Ru₂Al₃ (#139), neutral vacancy on the Al sublattice, 4e site (0, 0, 0.19), under Al-rich conditions by r2SCAN => unrelaxed formation energy E_f 3.70 eV, total moment difference (final − initial) 0.0 μ_B
PbCd₃S₄ (#6), (001)-plane biaxial strain: +2.25%, cell clamped out of plane by LAK => direction-averaged hole mass mh (harmonic mean) 0.927 m₀, E_strain 9.512 meV atom⁻¹, mean in-plane normal stress in the tension-positive convention 2.255 GPa
In(SeO3)(OH) (P-1), interstitial O by DD-RSH-CAM (remark: further charges may be stable) => (0/-2) thermodynamic transition level above the valence band edge 5.10 eV, (0/-2) thermodynamic transition level below the conduction band edge 1.79 eV
calcium oxide (CaO), (111)-plane biaxial strain: +1.6%, cell clamped out of plane by DD-RSH-CAM => calculated minimum direct band gap 7.522 eV [measured: unstrained CaO (NaCl structure, Fm-3m): smallest direct gap = 6.88 eV (2 K, at X)]
Cu2HgSnTe4 (I-42m) by r²SCAN+SOC (remark: The undoped crystal's own electrons and holes change the coefficient by 10 μV/K or more up to 10²⁰ per cm³ at 300 K, up to 10²⁰ at 600 K and up to 10²⁰ at 900 K, and the second set's often at heavier doping and lower temperature too. Those values, of which some even have their sign reversed, hang on the overlap, and on giving electrons and holes the same relaxation time. r2SCAN can close a real gap. HSE06 gives these bands a gap of 0.19 eV) => intrinsic a-axis conductivity normalised by the relaxation time τ at room temperature 8.5 ×10¹⁸ per Ω m s, intrinsic a-axis conductivity normalised by the relaxation time τ at 600 K 11 ×10¹⁸ per Ω m s, intrinsic a-axis conductivity normalised by the relaxation time τ at 900 K 14 ×10¹⁸ per Ω m s, σc/τ (undoped, 300 K) 8.0 ×10¹⁸ per Ω m s, σc/τ (undoped, 600 K) 9.8 ×10¹⁸ per Ω m s, σc/τ (undoped, 900 K) 13 ×10¹⁸ per Ω m s
MnPd₁₄Al (#123) by r2SCAN => energy above hull (E_hull) 11 meV atom⁻¹, cohesion energy 4.28 eV/atom, mass density 11.02 g/cm^3
magnesium thiogallate (MgGa₂S₄) (#15) by r²SCAN+D3 => calculated smallest direct gap 2.71 eV
Na0.5K0.5TaO3/Sr0.5Ca0.5Sn0.25Ge0.75O3 heterojunction grown on Na0.5K0.5TaO3(001) by a dielectric-dependent hybrid+SOC => valence band offset ΔEv (positive if lower in the second layer) -0.082 eV, calculated energy gap of the first layer 3.946 eV, calculated energy gap of the second layer 3.481 eV
Na₃Tl₃PdBr₈ (#12) by r²SCAN+rVV10 => calculated band-gap energy 1.20 eV
MgSnAsP (#24), vacancy on the As sublattice by DD-RSH-CAM => (+1/0) thermodynamic transition level above the valence band edge 0.76 eV, (+1/0) thermodynamic transition level below the conduction band edge 1.10 eV, (0/-1) thermodynamic transition level above the valence band edge 1.03 eV, (0/-1) thermodynamic transition level below the conduction band edge 0.83 eV
In2Cu3SnSb3 (Cm), +3% uniaxial strain along [010], other dimensions held by PET-MAD-S 1.6 (machine-learned potential) => E_strain 4.905 meV atom⁻¹, axial stress under uniaxial loading (tensile positive) 2.228 GPa
Ba2Pt2Sn (Immm) by r2SCAN => lightness (L*) 77, color coordinate a* 0.00, CIE 1976 b* coordinate 5, CIELAB chroma 5
LiC₅H₃O₂N₄·2H₂O (#1), electrons in the conduction band by r²SCAN+SOC => maximum S²σ/τ at room temperature 6.8 ×10¹⁰ W/(m K² s), maximum S²σ/τ at 600 K 12 ×10¹⁰ W/(m K² s), maximum S²σ/τ at 900 K 13 ×10¹⁰ W/(m K² s)
NiPt₆In (#123) by LDA => calculated band-gap energy 0.00 eV
arsenopyrite-type FeSbS, F dopant on a S site, optimal growth conditions for forming the defect by r²SCAN with HSE06 band edges (remark: further charges may be stable) => formation energy with the Fermi level at midgap 2.17 eV
CuGa₀.₂₅Al₀.₇₅Se₂ (#122), randomly mixed alloy by r2SCAN => mixing energy per atom (ΔE_mix) 0.5 meV atom⁻¹, solid-solution interaction parameter W 0.012 eV per shared site, mass density 4.97 g/cm^3, excess volume relative to Vegard's law 0.0 %
PtSeS (#156) by r2SCAN => bulk modulus 33 GPa
PCl3 (Pnma) by r²SCAN+rVV10 => dE_g/dP -279 meV/GPa, calculated ∂Eg/∂(ln V) 2.47 eV, calculated hydrostatic deformation potential of the lowest direct gap (dE/d ln V) 1.77 eV, hydrostatic bulk modulus 8.8 GPa
RhIn₃ (#136), neutral vacancy on the In sublattice, In-rich growth conditions, 4c site at fractional coordinates (0, 0.5, 0) by r2SCAN => unrelaxed formation energy E_f 1.54 eV, total moment difference (final − initial) 0.0 μ_B
Pd dopant on the interfacial Co site of the CoSi₂(001)/Si(001) contact, sevenfold interface structure, 2D concentration of 1.69×10¹⁴ atoms per cm² by r2SCAN (remark: an idealized interface; this method failed its lab check) => Schottky barrier height for electrons, φBn 0.44 eV, SBH for holes 0.33 eV
ZnIn2SnP4 (I-42m) by r2SCAN => bulk modulus 71 GPa
ordered Mn₂Ga₀.₅Al₀.₅ (#65) by PBEsol => elastic-constant Debye temperature TD 588.6 K
LiSc₃Ru₂ (#123) by r2SCAN => bulk modulus 58 GPa
amorphous Al34Nb11Te55 oxide by r²SCAN+rVV10 (remark: a learned potential made the glass) => ρ 4.712 g/cm^3, Young's modulus (Y) 59.100 GPa, average cation coordination number 4.307, mean bond length 1.895 Å, formation energy relative to the pure elements -1.960 eV/atom